First-principles data

| crystal | symmetry | case | theory | remark | result |
|---|---|---|---|---|---|
| In4GaPAs4 | R3m | +4.5% biaxial strain in the (0001) plane | r2SCAN | - | lowest zone-center optical phonon frequency (negative if imaginary) 35.55 1/cm |
| piemontite (Ca2MnAl2Si3O12(OH)) | - | - | r2SCAN+U | - | zz component of the Mn electric-field-gradient tensor in its principal axis system 1.84 ×10²¹ V/m²; EFG asymmetry parameter η at the Mn site 0.04; magnitude of e²qQ/h at the Mn site 14.7 MHz; highest nuclear quadrupole resonance frequency of manganese 4.40 MHz; zz component of the H electric-field-gradient tensor in its principal axis system 3.78 ×10²¹ V/m²; EFG asymmetry parameter η at the H site 0.03 |
| Cs3CuO3 | P21/c | - | r2SCAN+U | - | shear modulus of elasticity 12 GPa; elastic modulus (E) 32 GPa |
| monoclinic SrO4 (strontium oxide) | C2/c | - | r2SCAN+D3(BJ)-ATM | - | volume per atom 12 Å³/atom |
| stannite Cu2CdGeS4(103) slab | - | outermost layer S, subsurface Ge, from the bulk band edges | HSE06 | - | surface IP 5.9 eV |
| cubic Th4Ru7Sb6 (thorium ruthenium antimonide) | Im-3m | (211) facet | r2SCAN+rVV10 | - | vacuum work function 3.8 eV |
| rhombohedral CS14 | R-3m | at p = 0.5 GPa | optB88-vdW | - | effective mass of electrons 0.50 m0 |
| C13H15FO2 | P-1 | - | r2SCAN+rVV10 shifted to the HSE06 gap | - | photon energy hν at the 1 per micron onset of direct absorption 5.60 eV; calculated absorption threshold measured from the band-gap energy 0.08 eV; photon energy hν at the 10 per micron onset of direct absorption 5.64 eV; absorption coefficient at 589 nm from direct transitions 0.00 per μm; ideal solar conversion efficiency of a 0.5 micron thick PV cell without phonon-assisted absorption 0.0 % |
| tetragonal Y5Bi4Se (yttrium bismuth selenide) | I4/m | (110) facet, 20.6 Å thick layer | SevenNet-l3i5 (machine-learned potential) | - | γ_surf 0.7 J m-2 |
| tetragonal Hf-Ti-Mo-Pd compound HfTiMoPd | P4mm | - | GAM | - | B_0 151 GPa |
| tetragonal Ti-Ni-Ir compound TiNiIr2 | P4/mmm | - | r2SCAN | - | titanium 3d occupation number per atom 2.9; E_F-referenced center of mass of the occupied Ti 3d partial DOS -2.90 eV; nickel 3d occupation number per atom 8.7; E_F-referenced center of mass of the occupied Ni 3d partial DOS -2.18 eV; iridium 5d occupation number per atom 7.9; E_F-referenced center of mass of the occupied Ir 5d partial DOS -3.44 eV |
| monoclinic Mn-Pt-Cu compound Mn2Pt4Cu3 | C2/m | - | r2SCAN | - | shear modulus of elasticity 71.0 GPa; elastic modulus (E) 189 GPa; Poisson's ratio ν 0.33; calculated density 14.4 g/cc; bulk modulus of elasticity 189 GPa; universal anisotropy 0.82 |
| orthorhombic Gd2IrO6 (gadolinium iridium oxide) | P2_12_12_1 | - | r2SCAN | - | net spin moment 0.0 Bohr magnetons per atom |
| triclinic K3BiO4 (potassium bismuth oxide) | P-1 | 300 K | r2SCAN | - | lattice thermal conductivity along the a axis within a single 100 nm grain 0.99 W/(m K); grain-interior phonon thermal conductivity parallel to b at 100 nm grain size 1.0 W/(m K); intragrain lattice thermal conductivity along c for a grain size of 100 nm 0.90 W/(m K) |
| SnRe2O6 | P-31m | - | r2SCAN | - | formation energy per atom -1.6 eV atom⁻¹ |
| C18H8CuF4N2O4 | P-1 | - | r2SCAN+rVV10 | - | shear modulus of elasticity 5.2 GPa; elastic modulus (E) 14.2 GPa; Poisson's ratio ν 0.37; calculated density 2.03 g/cc; bulk modulus of elasticity 15.0 GPa; universal anisotropy 6.2 |
| hexagonal Tb3CoGaS7 (terbium cobalt gallium sulfide) | P6_3 | - | r2SCAN | - | effective mass of electrons in the (001) plane 27 m0; electron effective mass along [001] 3.1 m0 |
| monoclinic CaMn2As2 (calcium manganese arsenide) | P2_1/m | - | PET-OMat-S (machine-learned potential) | - | lowest zone-center optical phonon frequency (negative if imaginary) 78.39 1/cm |
| amorphous InGaAlOx (In:Ga:Al = 69:21:10) | - | - | r2SCAN+rVV10 | a learned potential made the glass | Cahill–Pohl κ_min at 300 K 0.91 W/(m K); glass-limit thermal conductivity from Cahill's formula for T ≫ Θ_D 1.0 W/(m K); compressional wave velocity 5.03 km/s; shear-wave velocity V_S 2.49 km/s |
| orthorhombic Cu2SnTe3(010)/tetragonal MnO2(110) | - | - | r2SCAN+rVV10 | this method failed a lab check: work of separation | ideal work of separation (W_sep) 1.16 J m-2 |
| tetragonal Ba4Hf3O10 (barium hafnium oxide) | I4/mmm | 300 K | r2SCAN | - | frequency at which the normalised accumulated lattice thermal conductivity reaches 50% 69 1/cm; frequency at which the normalised accumulated lattice thermal conductivity reaches 90% 301 1/cm |
| tetragonal LaTaS4 (lanthanum tantalum sulfide) | I4_1/amd | electrons as charge carriers | r2SCAN with spin–orbit coupling | - | thermopower S with 1e+18 carriers/cm³ at 300 K -460 μV/K; thermopower S with 1e+19 carriers/cm³ at 300 K -266 μV/K; thermopower S with 1e+20 carriers/cm³ at 300 K -102 μV/K; thermopower S with 1e+21 carriers/cm³ at 300 K -23 μV/K |
| hexagonal Sc2O2S | P6_3/mmc | Ni substitutional on Sc | r2SCAN with HSE06 band edges | - | emission bandwidth at 300 K for hole capture by a center of charge -2 0.52 eV |
| triclinic Hf2Ta3Mo3C8 (hafnium tantalum molybdenum carbide) | P1 | neutral Mo-on-Ta antisite defect (site 2 of 3), supercell size: 32 atoms | r2SCAN | - | average outward movement of the atoms coordinating the defect site 0.011 Å |